Calculated properties

Task: estimate the HSE06 + spin-orbit coupling result for FeSi-type ruthenium monosilicide [P2<sub>1</sub>3, No. 198].
Answer: intrinsic Seebeck coefficient at 600 K with DOS scattering 371 μV K⁻¹ and intrinsic Seebeck coefficient at 900 K with DOS scattering 232 μV K⁻¹

Task: estimate the HSE06 + spin-orbit coupling result for NaInSe2 [R-3m].
Answer: intrinsic Seebeck coefficient at 900 K with DOS scattering -982 μV K⁻¹

Q: What does r²SCAN + spin-orbit coupling give for Cu3SbSe4 [I-42m] (remark: The undoped crystal's own electrons and holes change the coefficient by 10 μV/K or more up to 10²¹ per cm³ at 300 K, up to 10²¹ at 600 K and up to 10²¹ at 900 K, and the second set's often at heavier doping and lower temperature too. Those values hang on the overlap, and on giving electrons and holes the same relaxation time. r2SCAN can close a real gap. HSE06 gives these bands no gap)?
A: The intrinsic Seebeck coefficient at 300 K with DOS scattering is 12 μV K⁻¹, the intrinsic Seebeck coefficient at 600 K with DOS scattering is 17 μV K⁻¹ and the intrinsic Seebeck coefficient at 900 K with DOS scattering is 20 μV K⁻¹.

Task: estimate the r²SCAN + spin-orbit coupling result for Ga2Te5 [I4/m] (remark: The undoped crystal's own electrons and holes change the coefficient by 10 μV/K or more up to 10¹⁸ per cm³ at 900 K, and the second set's often at heavier doping and lower temperature too. Those values hang on the gap, and on giving electrons and holes the same relaxation time. r2SCAN usually makes a gap too narrow. HSE06 gives these bands a gap of 1.44 eV).
Answer: intrinsic Seebeck coefficient at 600 K with DOS scattering -853 μV K⁻¹ and intrinsic Seebeck coefficient at 900 K with DOS scattering -532 μV K⁻¹

Q: What does HSE06 + spin-orbit coupling give for marcasite-type RuP2 [Pnnm]?
A: The intrinsic Seebeck coefficient at 600 K with DOS scattering is 310 μV K⁻¹ and the intrinsic Seebeck coefficient at 900 K with DOS scattering is 139 μV K⁻¹.

Q: What does HSE06 + spin-orbit coupling give for Sr<sub>3</sub>Si<sub>2</sub>P<sub>4</sub> [C2/c, No. 15]?
A: The intrinsic Seebeck coefficient at 900 K with DOS scattering is -834 μV K⁻¹.

Q: What does HSE06 + spin-orbit coupling give for ZrTi<sub>2</sub>Ni<sub>2</sub>Pd<sub>2</sub>As<sub>4</sub> [Pm, No. 6]?
A: The intrinsic Seebeck coefficient at 300 K with DOS scattering is 2 μV K⁻¹, the intrinsic Seebeck coefficient at 600 K with DOS scattering is 4 μV K⁻¹ and the intrinsic Seebeck coefficient at 900 K with DOS scattering is 13 μV K⁻¹.

Q: What does r²SCAN + spin-orbit coupling give for Ag2BiO3 [Pnn2] (remark: The undoped crystal's own electrons and holes change the coefficient by 10 μV/K or more up to 10¹⁹ per cm³ at 900 K, and the second set's often at heavier doping and lower temperature too. Those values hang on the gap, and on giving electrons and holes the same relaxation time. r2SCAN usually makes a gap too narrow. HSE06 gives these bands a gap of 1.50 eV)?
A: The intrinsic Seebeck coefficient at 600 K with DOS scattering is 683 μV K⁻¹ and the intrinsic Seebeck coefficient at 900 K with DOS scattering is 439 μV K⁻¹.